Calculations on YMg3Ru in P21/m, No. 11 with r²SCAN yield a number of electrons in occupied 4d states per Y atom of 2.3, an E_F-referenced center of mass of the occupied Y 4d partial DOS of -1.80 eV, a number of electrons in occupied 4d states per Ru atom of 7.9 and an E_F-referenced center of mass of the occupied Ru 4d partial DOS of -1.67 eV.
Calculations on CaFeOSe in Cmc21, No. 36 with r²SCAN yield a vibrational free energy at 50 K of 42 meV atom⁻¹, a vibrational free energy at 100 K of 39 meV atom⁻¹, a vibrational free energy at 200 K of 23 meV atom⁻¹, a vibrational free energy at 298 K of -3 meV atom⁻¹, a vibrational free energy at 600 K of -122 meV atom⁻¹ and a vibrational free energy at 1000 K of -338 meV atom⁻¹.
With r²SCAN+rVV10, we obtain for YZnCl5 in C2/c, No. 15 an average Bader volume per Y atom of 14.0 Å3, an average Bader volume per Zn atom of 11.9 Å3 and an average Bader volume per Cl atom of 31.8 Å3.
With r²SCAN, we obtain for In7GeIrO8 in F-43m, No. 216 (remark: signs depend on the cell's orientation) a piezoelectric tensor component e14 of -0.47 C/m².
Calculations on Pb3GeBr6Cl2 in C2/m with r²SCAN shifted to the HSE06 gap + SOC yield a refractive index at 589 nm in a direction 40° from the a axis of 2.38, a principal refractive index at 589 nm (axis inclined 37° to c) of 2.51 and a real part of the refractive index for E ∥ b at 589 nm of 2.52.
With an optimally tuned hybrid (PBE-based, with a spin-orbit correction), we obtain for BaSnS3 in Pnma, No. 62 an offset of the lowest direct gap above the band gap, calculated with the optimally tuned hybrid of 0.25 eV.
Calculations on bilayer Ta2AgF12 with r²SCAN+rVV10 yield a work of separation W_sep of 0.264 J m⁻², an interfacial shear stiffness of 20.9 GPa/nm and a z_min(upper-layer nuclei) − z_max(lower-layer nuclei) of 0.784 Å.
With r²SCAN+rVV10 shifted to the HSE06 gap, we obtain for Ba3V2S7 in P63, No. 173 a calculated absorption onset relative to the band gap of 0.02 eV, an absorption threshold for vertical transitions at α = 10 μm⁻¹ of 1.73 eV and a η_max of an ideal 0.5 μm thick solar cell (direct transitions only) of 26.9 %.
With r²SCAN, we obtain for Fe7Ni3 in C2/m, No. 12 a volume of 12 Å³ per atom.
With HSE, we obtain for NaLi2As in Fm-3m, No. 225 (at the lattice parameters of NaLi2Sb) a calculated band gap E_g of 1.4 eV.
With r²SCAN, we obtain for TaRh3Zn2 in Cmmm, No. 65 a Fermi-level density of states g(E_F) in the presence of SOC of 0.29 per eV per atom and an E_coh with spin-orbit coupling of 5.01 eV per atom.
Calculations on ScTaC2 in R3m, No. 160 with SevenNet-0 (machine-learned potential) yield a volume of 12 Å³ per atom.
With r²SCAN, we obtain for a neutral H interstitial in Nb2MoAl3N6 in P3m1 (48-atom cell, from the pure elements) (remark: doubtful: the cells may differ in a second way, such as a distortion that only some of them made, so their differences needn't come from the stated change) a defect formation enthalpy ΔH_f of -0.8 eV.
With r²SCAN, we obtain for FeCoNiPt in Pmmm an interband ε_2 at 3 eV of 15 and an interband ε_2 at 5 eV of 5.9.
With r²SCAN, we obtain for Mg3PtIn3 in P63/mmc, No. 194 an interband ε_2 at 0.5 eV of 88, an interband ε_2 at 0.75 eV of 70, an interband ε_2 at 1 eV of 49, an interband ε_2 at 1.25 eV of 45, an interband ε_2 at 1.5 eV of 37 and an interband ε_2 at 2 eV of 26.
Calculations on a chemically disordered alloy of Bi2Te1.867Se1.133 in R-3m, No. 166 with HSE yield a calculated band gap E_g of 0.8 eV.
With r²SCAN+rVV10 with HSE06 band edges, we obtain for the monoclinic HZO(001) [ferroelectric hafnia (100)]/GeAsSe(001) heterojunction a valence band lineup (HfZrO4 measured from GeAsSe) of -1.77 eV and a conduction band lineup (HfZrO4 measured from GeAsSe) of 1.67 eV.
Calculations on Mg3Ir5Si2 in P4/mbm, No. 127 with r²SCAN yield a bulk modulus K of 177 GPa.
Calculations on the SrNi2Al9(0001) surface in P6/mmm, No. 191 (non-spin-polarized) with r²SCAN yield a surface energy of 1.1 J m⁻².
Calculations on Pd5BiSe in P4/mmm, No. 123 with r²SCAN yield a lightness (L*) of 80, a color coordinate a* of 1, a colour coordinate b* of 3 and a chroma in the CIE L*a*b* colour space of 3.
With r²SCAN, we obtain for CaIn3Ge4 in P-3m1, No. 164 a ρ of 5.58 g/cm3, a decomposition energy (negative if stable) of 66 meV atom⁻¹, a cohesion energy of 3.26 eV per atom and a density of states at the Fermi energy of 0.13 per eV per atom.
Calculations on Li3MnV2Se6 in C2/m, No. 12 with r²SCAN yield a Mn local moment of 4.01 μ_B and a V local moment of 1.88 μ_B.
With r²SCAN, we obtain for shandite-type Ni3In2Se2 a resistivity at 300 K with current parallel to a of 31 micro-ohm cm and a c-axis resistivity at 300 K of 58 micro-ohm cm.
With r²SCAN, we obtain for Ti4IrZn3 in P4/mmm, No. 123 a number of electrons in occupied 3d states per Ti atom of 3.1, an E_F-referenced center of mass of the occupied Ti 3d partial DOS of -1.97 eV, a number of electrons in occupied 5d states per Ir atom of 8.0, an E_F-referenced center of mass of the occupied Ir 5d partial DOS of -3.76 eV, a number of electrons in occupied 3d states per Zn atom of 9.9 and an E_F-referenced center of mass of the occupied Zn 3d partial DOS of -7.63 eV.
Calculations on BaMoO4Cl in C2/m, No. 12 with r²SCAN+rVV10 yield an electron density-of-states effective mass of 14 m0, a N_c at 300 K of 1.4e+21 cm⁻³, a splitting between the lowest and second-lowest conduction bands of 1.87 eV, a m_h* of 2.6 m0, a hole DOS mass m_dh of 3.5 m0 and a N_v at 300 K of 1.7e+20 cm⁻³.
With r²SCAN, we obtain for SrLaRh2Ga4 in Amm2, No. 38 a formation energy per atom of -0.7 eV per atom.
With r²SCAN+rVV10, we obtain for La3PtBi in Cmcm, No. 63 a distance between the nearest lanthanum and platinum atoms of 2.84 Å and a distance between the nearest lanthanum and bismuth atoms of 3.43 Å.
Calculations on the zirconium(10-10) surface in P63/mmc, No. 194 (Zr termination above 2 Zr) with r²SCAN yield a Δz of surface Zr (positive away from the slab center) of -0.06 Å.
With r²SCAN shifted to the HSE06 gap, we obtain for AgCuIn2S4 in I-4, No. 82 a n_∞ of 2.63, an optical permittivity ε_opt of 6.89, a n at 589 nm of 2.75, a long-wavelength refractive-index anisotropy of 0.024, a Δn(589 nm) of 0.090 and an absorption threshold for vertical transitions at α = 1 μm⁻¹ of 1.31 eV.
With r²SCAN and r²SCAN+rVV10, we obtain for Ba2ZnP2 in Ibam a maximum polar-mode LO frequency ω_LO of 283 1/cm.
Calculations on the Tl3SbS3(01-12) surface in R3m, No. 160 with r²SCAN yield a surface energy of 0.2 J m⁻².
With r²SCAN+U, we obtain for NaGa2Cr2O4 in P-3m1, No. 164 a magnetic moment of 0.0 μB per atom.